Calculated properties

compound, space group, case, theory, remark, result
triclinic Hf₃ZrO₈, #1, "Al incorporated on the Hf sublattice, Wyckoff position 1a (0, 0, 0)", r2SCAN with HSE06 band edges, further charges may be stable, zero phonon line (electron capture at charge 0) 4.73 eV; relaxation energy (electron capture at charge 0) 1.34 eV; mean phonon energy (electron capture at charge 0) 54 meV; lower bound on the Huang Rhys factor (electron capture at charge 0) 24.8; classical barrier to nonradiative capture (electron capture at charge 0) 2.15 eV; emission peak if radiative (electron capture at charge 0) 3.39 eV
Mg2Al2Se5, P-3m1, Mn on Mg's site, r2SCAN+rVV10 with HSE06 band edges, -, zero phonon line (electron capture at charge +1) 1.57 eV; relaxation energy (electron capture at charge +1) 0.44 eV; mean phonon energy (electron capture at charge +1) 28 meV; lower bound on the Huang Rhys factor (electron capture at charge +1) 15.3; emission peak if radiative (electron capture at charge +1) 1.14 eV
tetragonal Ge₃O₄, #135, H interstitial defect, r2SCAN with HSE06 band edges, -, zero phonon line (electron capture at charge 0) 1.66 eV; relaxation energy (electron capture at charge 0) 0.96 eV; mean phonon energy (electron capture at charge 0) 66 meV; lower bound on the Huang Rhys factor (electron capture at charge 0) 14.6; classical barrier to nonradiative capture (electron capture at charge 0) 0.13 eV; emission peak if radiative (electron capture at charge 0) 0.70 eV
wolframite-type ScTaO₄, -, "vacancy on the O sublattice, at (x, y, z) = (0.28, 0.39, 0.06), Wyckoff 4g", r2SCAN with HSE06 band edges, further charges may be stable, zero phonon line (hole capture at charge +1) 3.66 eV; relaxation energy (hole capture at charge +1) 1.26 eV; mean phonon energy (hole capture at charge +1) 54 meV; lower bound on the Huang Rhys factor (hole capture at charge +1) 23.4; classical barrier to nonradiative capture (hole capture at charge +1) 1.13 eV; emission peak if radiative (hole capture at charge +1) 2.39 eV
trigonal Cs₂PtC₂, #164, B incorporated on the C sublattice, r2SCAN with HSE06 band edges, further charges may be stable, zero phonon line (hole capture at charge -1) 1.01 eV; relaxation energy (hole capture at charge -1) 0.20 eV; emission peak if radiative (hole capture at charge -1) 0.82 eV; emission width at 300 K (hole capture at charge -1) 0.24 eV
Na2HfSi2O7, P-1, Al on Hf's site, r2SCAN with HSE06 band edges, further charges may be stable, zero phonon line (electron capture at charge 0) 4.44 eV; relaxation energy (electron capture at charge 0) 1.61 eV; mean phonon energy (electron capture at charge 0) 78 meV; lower bound on the Huang Rhys factor (electron capture at charge 0) 20.7; classical barrier to nonradiative capture (electron capture at charge 0) 1.25 eV; emission peak if radiative (electron capture at charge 0) 2.84 eV
YVO4, I41/amd, F on O's site, hybrid DFT (HSE06), further charges may be stable, zero phonon line (hole capture at charge 0) 3.09 eV; relaxation energy (hole capture at charge 0) 1.25 eV; mean phonon energy (hole capture at charge 0) 83 meV; lower bound on the Huang Rhys factor (hole capture at charge 0) 15.1; emission peak if radiative (hole capture at charge 0) 1.83 eV
monoclinic AgZnPO₄, #14, Ag-on-Zn antisite defect, r2SCAN with HSE06 band edges, further charges may be stable, zero phonon line (electron capture at charge 0) 1.64 eV; relaxation energy (electron capture at charge 0) 0.98 eV; mean phonon energy (electron capture at charge 0) 63 meV; classical barrier to nonradiative capture (electron capture at charge 0) 0.11 eV; emission peak if radiative (electron capture at charge 0) 0.65 eV; emission width at 300 K (electron capture at charge 0) 0.64 eV
K2Si2O5, Cc, interstitial H, r2SCAN with HSE06 band edges, -, zero phonon line (hole capture at charge 0) 4.05 eV; relaxation energy (hole capture at charge 0) 3.66 eV; mean phonon energy (hole capture at charge 0) 127 meV; classical barrier to nonradiative capture (hole capture at charge 0) 0.01 eV
strontianite (SrCO₃), -, "vacancy on the O sublattice, Wyckoff position 8d at (0.09, 0.03, 0.82)", r2SCAN with HSE06 band edges, -, zero phonon line (electron capture at charge +1) 3.97 eV; relaxation energy (electron capture at charge +1) 1.80 eV; mean phonon energy (electron capture at charge +1) 104 meV; classical barrier to nonradiative capture (electron capture at charge +1) 0.65 eV; emission peak if radiative (electron capture at charge +1) 2.17 eV; emission width at 300 K (electron capture at charge +1) 1.04 eV
tetragonal ErBi₂O₄Cl, #123, Bi-on-Er antisite defect, r2SCAN with HSE06 band edges, further charges may be stable, zero phonon line (electron capture at charge +1) 1.64 eV; mean phonon energy (electron capture at charge +1) 66 meV
tetragonal In₂TeSe₂, #109, F incorporated on the Te sublattice, r2SCAN+rVV10 with HSE06 band edges, -, zero phonon line (electron capture at charge 0) 1.30 eV; relaxation energy (electron capture at charge 0) 1.32 eV
olivine-type Mg₂SnS₄, -, Cr incorporated on the Sn sublattice, r2SCAN with HSE06 band edges, -, zero phonon line (hole capture at charge -1) 2.01 eV; relaxation energy (hole capture at charge -1) 0.58 eV; mean phonon energy (hole capture at charge -1) 36 meV; lower bound on the Huang Rhys factor (hole capture at charge -1) 16.2; classical barrier to nonradiative capture (hole capture at charge -1) 0.88 eV; emission peak if radiative (hole capture at charge -1) 1.43 eV
tetragonal CaWO₄, #88, O self-interstitial, r2SCAN with HSE06 band edges, further charges may be stable, zero phonon line (electron capture at charge -1) 2.48 eV; relaxation energy (electron capture at charge -1) 1.49 eV; mean phonon energy (electron capture at charge -1) 59 meV; lower bound on the Huang Rhys factor (electron capture at charge -1) 25.5; classical barrier to nonradiative capture (electron capture at charge -1) 0.16 eV; emission peak if radiative (electron capture at charge -1) 0.99 eV
brannerite-type ZnV₂O₆, -, Ni incorporated on the Zn sublattice, r2SCAN with HSE06 band edges, -, zero phonon line (electron capture at charge +1) 2.76 eV; relaxation energy (electron capture at charge +1) 0.75 eV; mean phonon energy (electron capture at charge +1) 75 meV; emission peak if radiative (electron capture at charge +1) 2.01 eV; emission width at 300 K (electron capture at charge +1) 0.59 eV
YSbSe3, P21/m, Sb vacancy, r2SCAN+rVV10 with HSE06 band edges, -, zero phonon line (electron capture at charge -2) 0.91 eV; relaxation energy (electron capture at charge -2) 0.31 eV; mean phonon energy (electron capture at charge -2) 24 meV; lower bound on the Huang Rhys factor (electron capture at charge -2) 12.9; classical barrier to nonradiative capture (electron capture at charge -2) 0.29 eV; emission peak if radiative (electron capture at charge -2) 0.60 eV
C-type Lu₂Si₂O₇, -, Lu self-interstitial, hybrid DFT (HSE06), further charges may be stable, zero phonon line (hole capture at charge +2) 4.34 eV; mean phonon energy (hole capture at charge +2) 63 meV; emission width at 300 K (hole capture at charge +2) 0.62 eV
MgAu2F8, P21/c, "F vacancy, site 4e at 0.43 0.7 0.28", r2SCAN with HSE06 band edges, -, zero phonon line (electron capture at charge +1) 2.78 eV; relaxation energy (electron capture at charge +1) 1.21 eV; mean phonon energy (electron capture at charge +1) 41 meV; classical barrier to nonradiative capture (electron capture at charge +1) 0.51 eV; emission peak if radiative (electron capture at charge +1) 1.57 eV; emission width at 300 K (electron capture at charge +1) 0.64 eV
hexagonal MgCN₂, #194, Mg self-interstitial, r2SCAN with HSE06 band edges, -, zero phonon line (electron capture at charge +2) 2.91 eV; relaxation energy (electron capture at charge +2) 1.31 eV; mean phonon energy (electron capture at charge +2) 71 meV; lower bound on the Huang Rhys factor (electron capture at charge +2) 18.4; classical barrier to nonradiative capture (electron capture at charge +2) 0.49 eV; emission peak if radiative (electron capture at charge +2) 1.60 eV
cubic CaSnF₆, #225, Sn-on-Ca antisite defect, r2SCAN with HSE06 band edges, further charges may be stable, zero phonon line (hole capture at charge 0) 4.25 eV; relaxation energy (hole capture at charge 0) 1.70 eV; mean phonon energy (hole capture at charge 0) 56 meV; lower bound on the Huang Rhys factor (hole capture at charge 0) 30.1; classical barrier to nonradiative capture (hole capture at charge 0) 0.95 eV; emission peak if radiative (hole capture at charge 0) 2.55 eV
YIn3S6, P21/m, "In on S's site, site 2e at 0.1 0.25 0.45", r2SCAN with HSE06 band edges, "further charges may be stable; From another starting structure this defect rearranged the whole cell, so a lower form exists, its energies are upper limits, and its levels may be wrong", zero phonon line (hole capture at charge +2) 1.46 eV; relaxation energy (hole capture at charge +2) 0.47 eV; mean phonon energy (hole capture at charge +2) 25 meV; lower bound on the Huang Rhys factor (hole capture at charge +2) 19.2; classical barrier to nonradiative capture (hole capture at charge +2) 0.52 eV; emission peak if radiative (hole capture at charge +2) 0.99 eV
WMoSe4, P-6m2, Re on Mo's site, r2SCAN+rVV10 with HSE06 band edges, -, zero phonon line (hole capture at charge 0) 0.86 eV; relaxation energy (hole capture at charge 0) 0.21 eV; mean phonon energy (hole capture at charge 0) 19 meV; lower bound on the Huang Rhys factor (hole capture at charge 0) 11.2; classical barrier to nonradiative capture (hole capture at charge 0) 0.51 eV; emission peak if radiative (hole capture at charge 0) 0.65 eV
rhombohedral MgAl₂S₄, #166, Al self-interstitial, r2SCAN+rVV10 with HSE06 band edges, further charges may be stable, zero phonon line (electron capture at charge +2) 1.85 eV; relaxation energy (electron capture at charge +2) 0.84 eV; mean phonon energy (electron capture at charge +2) 39 meV; lower bound on the Huang Rhys factor (electron capture at charge +2) 21.8; classical barrier to nonradiative capture (electron capture at charge +2) 0.30 eV; emission peak if radiative (electron capture at charge +2) 1.00 eV
K2NiF4-type Sr₂HfO₄, -, vacancy on the Sr sublattice, r2SCAN with HSE06 band edges, "further charges may be stable; The perfect crystal gains by a distortion that a defect or a carrier set off in another calculation, so it is probably unstable at 0 K, and these numbers are for the undistorted form", zero phonon line (electron capture at charge -1) 4.12 eV; relaxation energy (electron capture at charge -1) 1.40 eV; mean phonon energy (electron capture at charge -1) 43 meV; lower bound on the Huang Rhys factor (electron capture at charge -1) 32.3; classical barrier to nonradiative capture (electron capture at charge -1) 1.33 eV; emission peak if radiative (electron capture at charge -1) 2.73 eV